We ran a dielectric-dependent hybrid+SOC on the Ca0.5Pb0.5Zr0.5Sn0.5O3/BaxPb1−xTiO3 (x = 0.5) heterojunction, (001) orientation, at the in-plane lattice constant of NdScO3 and found that its band offset VBM(Ca0.5Pb0.5Zr0.5Sn0.5O3) − VBM(Ba0.5Pb0.5TiO3) is 0.137 eV, its theoretical energy gap of Ca0.5Pb0.5Zr0.5Sn0.5O3 is 4.412 eV and its theoretical energy gap of Ba0.5Pb0.5TiO3 is 2.615 eV.

When the KTaO3/K0.5Na0.5Ta0.75Nb0.25O3 heterojunction, (001) orientation, at the in-plane lattice constant of SrTiO3 is calculated with a dielectric-dependent hybrid+SOC, the band offset VBM(KTaO3) − VBM(K0.5Na0.5Ta0.75Nb0.25O3) is -0.078 eV, the theoretical energy gap of KTaO3 is 3.854 eV and the theoretical energy gap of K0.5Na0.5Ta0.75Nb0.25O3 is 3.713 eV.

We ran a dielectric-dependent hybrid+SOC on the BaGeO3/SrHfO3 heterojunction, (001) orientation, at the in-plane lattice constant of NdScO3 and found that its band offset VBM(BaGeO3) − VBM(SrHfO3) is 0.585 eV, its theoretical energy gap of BaGeO3 is 1.828 eV and its theoretical energy gap of SrHfO3 is 6.321 eV.

When β-Al1.5In0.25Ga0.25O3/β-Al0.75Ga1.25O3 on β-Al0.75Ga1.25O3(−201) is calculated with a dielectric-dependent hybrid+SOC (remark: this method failed a lab check: barrier for holes), the band offset VBM(β-Al1.5In0.25Ga0.25O3) − VBM(β-Al0.75Ga1.25O3) is -0.009 eV.

When the β-(AlxGa1−x)2O3 (x = 0.125)/β-AlInxGa1−xO3 (x = 0.5) heterojunction, (001) orientation, at the in-plane lattice constant of β-AlIn0.5Ga0.5O3 is calculated with a dielectric-dependent hybrid+SOC (remark: this method failed a lab check: barrier for holes), the band offset VBM(β-Al0.25Ga1.75O3) − VBM(β-AlIn0.5Ga0.5O3) is 0.0447 eV.

When the InxAl1−xAs (x = 0.25)/AlP1−xSbx (x = 0.5625) heterojunction, (001) orientation, at the in-plane lattice constant of In0.25Al0.75As is calculated with HSE06+SOC, the band offset VBM(In0.25Al0.75As) − VBM(AlP0.4375Sb0.5625) is -0.455 eV, the theoretical energy gap of In0.25Al0.75As is 1.929 eV and the theoretical energy gap of AlP0.4375Sb0.5625 is 1.350 eV.

When the KxAg1−xTaO3 (x = 0.5)/LaGaxSc1−xO3 (x = 0.75) heterojunction, (001) orientation, at the in-plane lattice constant of LaGa0.75Sc0.25O3 is calculated with a dielectric-dependent hybrid+SOC, the band offset VBM(K0.5Ag0.5TaO3) − VBM(LaGa0.75Sc0.25O3) is 0.268 eV, the theoretical energy gap of K0.5Ag0.5TaO3 is 3.589 eV and the theoretical energy gap of LaGa0.75Sc0.25O3 is 6.467 eV.

When the InxGa1−xN (x = 0.1875)/AlxGa1−xN (x = 0.0625) heterojunction, (10−10) orientation, at the in-plane lattice constant of GaN is calculated with HSE06+SOC (remark: this method failed a lab check: barrier for holes), the band offset VBM(In0.1875Ga0.8125N) − VBM(Al0.0625Ga0.9375N) is 0.284 eV.

We ran HSE06+SOC on the AlxGa1−xP (x = 0.1875)/ZnxMg1−xS (x = 0.875) heterojunction, (110) orientation, at the in-plane lattice constant of Al0.1875Ga0.8125P and found that its band offset VBM(Al0.1875Ga0.8125P) − VBM(Zn0.875Mg0.125S) is 1.162 eV, its theoretical energy gap of Al0.1875Ga0.8125P is 2.245 eV and its theoretical energy gap of Zn0.875Mg0.125S is 3.401 eV.

We ran HSE06+SOC on Hg0.125Zn0.8125Mg0.0625Te/AlSb on GaSb(110) and found that its band offset VBM(Hg0.125Zn0.8125Mg0.0625Te) − VBM(AlSb) is -0.337 eV, its theoretical energy gap of Hg0.125Zn0.8125Mg0.0625Te is 1.62 eV and its theoretical energy gap of AlSb is 1.43 eV.

We ran a dielectric-dependent hybrid+SOC on the β-Ga2O3/β-(AlxGa1−x)2O3 (x = 0.125) heterojunction, (001) orientation, at the in-plane lattice constant of β-AlIn0.25Ga0.75O3 (remark: this method failed a lab check: barrier for holes) and found that its band offset VBM(β-Ga2O3) − VBM(β-Al0.25Ga1.75O3) is 0.0138 eV.

When the SrTiO3/AgTaO3 heterojunction, (001) orientation, at the in-plane lattice constant of LaGaO3 is calculated with a dielectric-dependent hybrid+SOC, the band offset VBM(SrTiO3) − VBM(AgTaO3) is -0.302 eV, the theoretical energy gap of SrTiO3 is 3.46 eV and the theoretical energy gap of AgTaO3 is 3.27 eV.

We ran a dielectric-dependent hybrid+SOC on Ba0.5Sr0.5HfO3/Ba0.5Pb0.5Zr0.5Sn0.5O3 on Ba0.5Sr0.5HfO3(001) and found that its band offset VBM(Ba0.5Sr0.5HfO3) − VBM(Ba0.5Pb0.5Zr0.5Sn0.5O3) is -0.646 eV, its theoretical energy gap of Ba0.5Sr0.5HfO3 is 6.000 eV and its theoretical energy gap of Ba0.5Pb0.5Zr0.5Sn0.5O3 is 4.584 eV.

We ran HSE06+SOC on the Ge/Al0.6875Ga0.3125P0.875Sb0.125 heterojunction, (110) orientation, at the in-plane lattice constant of Ge and found that its band offset VBM(Ge) − VBM(Al0.6875Ga0.3125P0.875Sb0.125) is 1.045 eV, its theoretical energy gap of Ge is 0.716 eV and its theoretical energy gap of Al0.6875Ga0.3125P0.875Sb0.125 is 1.701 eV.

When the BaTiO3/Sr0.5Pb0.5Zr0.25Sn0.75O3 heterojunction, (001) orientation, at the in-plane lattice constant of BaTiO3 is calculated with a dielectric-dependent hybrid+SOC, the band offset VBM(BaTiO3) − VBM(Sr0.5Pb0.5Zr0.25Sn0.75O3) is -0.176 eV, the theoretical energy gap of BaTiO3 is 3.187 eV and the theoretical energy gap of Sr0.5Pb0.5Zr0.25Sn0.75O3 is 4.425 eV.

We ran HSE06+SOC on Al0.5625Ga0.4375Sb/Zn0.1875Cd0.8125Se0.75Te0.25 on GaSb(110) and found that its band offset VBM(Al0.5625Ga0.4375Sb) − VBM(Zn0.1875Cd0.8125Se0.75Te0.25) is 1.016 eV, its theoretical energy gap of Al0.5625Ga0.4375Sb is 1.196 eV and its theoretical energy gap of Zn0.1875Cd0.8125Se0.75Te0.25 is 1.266 eV.

When PbHf0.25Ti0.75O3/KTa0.5Sb0.5O3 on BaHf0.25Ti0.75O3(001) is calculated with a dielectric-dependent hybrid+SOC, the band offset VBM(PbHf0.25Ti0.75O3) − VBM(KTa0.5Sb0.5O3) is 1.30 eV, the theoretical energy gap of PbHf0.25Ti0.75O3 is 2.48 eV and the theoretical energy gap of KTa0.5Sb0.5O3 is 4.60 eV.

We ran a dielectric-dependent hybrid+SOC on the LaxBi1−xScO3 (x = 0.5)/KxAg1−xTaO3 (x = 0.5) heterojunction, (001) orientation, at the in-plane lattice constant of K0.5Ag0.5TaO3 and found that its band offset VBM(La0.5Bi0.5ScO3) − VBM(K0.5Ag0.5TaO3) is 0.658 eV, its theoretical energy gap of La0.5Bi0.5ScO3 is 3.786 eV and its theoretical energy gap of K0.5Ag0.5TaO3 is 3.584 eV.

When the Ge1−xSnx (x = 0.125)/Si0.0625Ge0.84375Sn0.09375 heterojunction, (001) orientation, at the in-plane lattice constant of Ge0.9375Sn0.0625 is calculated with HSE06+SOC, the band offset VBM(Ge0.875Sn0.125) − VBM(Si0.0625Ge0.84375Sn0.09375) is 0.105 eV and the theoretical energy gap of Si0.0625Ge0.84375Sn0.09375 is 0.547 eV.

We ran a dielectric-dependent hybrid+SOC on the β-AlInxGa1−xO3 (x = 0.5)/β-(AlxGa1−x)2O3 (x = 0.25) heterojunction, (−201) orientation, at the in-plane lattice constant of β-AlIn0.25Ga0.75O3 (remark: this method failed a lab check: barrier for holes) and found that its band offset VBM(β-AlIn0.5Ga0.5O3) − VBM(β-Al0.5Ga1.5O3) is 0.254 eV.

We ran a dielectric-dependent hybrid+SOC on the CaZrO3/PbZrO3 heterojunction, (001) orientation, at the in-plane lattice constant of CaZrO3 and found that its band offset VBM(CaZrO3) − VBM(PbZrO3) is -1.265 eV, its theoretical energy gap of CaZrO3 is 6.155 eV and its theoretical energy gap of PbZrO3 is 3.286 eV.

We ran a dielectric-dependent hybrid+SOC on the AgTaxNb1−xO3 (x = 0.75)/KTaxNb1−xO3 (x = 0.25) heterojunction, (001) orientation, at the in-plane lattice constant of SrTiO3 and found that its band offset VBM(AgTa0.75Nb0.25O3) − VBM(KTa0.25Nb0.75O3) is 0.689 eV, its theoretical energy gap of AgTa0.75Nb0.25O3 is 2.912 eV and its theoretical energy gap of KTa0.25Nb0.75O3 is 3.118 eV.

We ran HSE06+SOC on the AlN/In0.0625Al0.6875Ga0.25N heterojunction, (0001) orientation, at the in-plane lattice constant of AlN (remark: this method failed a lab check: barrier for holes) and found that its band offset VBM(AlN) − VBM(In0.0625Al0.6875Ga0.25N) is -0.476 eV.

When the β-Al0.5In0.25Ga1.25O3/β-(AlxGa1−x)2O3 (x = 0.25) heterojunction, (001) orientation, at the in-plane lattice constant of β-Al0.5In0.25Ga1.25O3 is calculated with a dielectric-dependent hybrid+SOC (remark: this method failed a lab check: barrier for holes), the band offset VBM(β-Al0.5In0.25Ga1.25O3) − VBM(β-Al0.5Ga1.5O3) is 0.011 eV.

We ran a dielectric-dependent hybrid+SOC on β-Al0.75Ga1.25O3/β-Al0.5Ga1.5O3 on β-AlGaO3(001) (remark: this method failed a lab check: barrier for holes) and found that its band offset VBM(β-Al0.75Ga1.25O3) − VBM(β-Al0.5Ga1.5O3) is -0.093 eV.

We ran a dielectric-dependent hybrid+SOC on the CaxPb1−xSnO3 (x = 0.5)/KTaO3 heterojunction, (001) orientation, at the in-plane lattice constant of SrSnO3 and found that its band offset VBM(Ca0.5Pb0.5SnO3) − VBM(KTaO3) is 0.619 eV, its theoretical energy gap of Ca0.5Pb0.5SnO3 is 3.27 eV and its theoretical energy gap of KTaO3 is 3.66 eV.

When the β-(AlxGa1−x)2O3 (x = 0.25)/β-AlInxGa1−xO3 (x = 0.25) heterojunction, (001) orientation, at the in-plane lattice constant of β-Ga2O3 is calculated with a dielectric-dependent hybrid+SOC (remark: this method failed a lab check: barrier for holes), the band offset VBM(β-Al0.5Ga1.5O3) − VBM(β-AlIn0.25Ga0.75O3) is 0.150 eV.

When In0.25Al0.75As0.375P0.625/Al0.5Ga0.5As on In0.5625Al0.4375P(001) is calculated with HSE06+SOC, the band offset VBM(In0.25Al0.75As0.375P0.625) − VBM(Al0.5Ga0.5As) is -0.360 eV, the theoretical energy gap of In0.25Al0.75As0.375P0.625 is 1.907 eV and the theoretical energy gap of Al0.5Ga0.5As is 1.890 eV.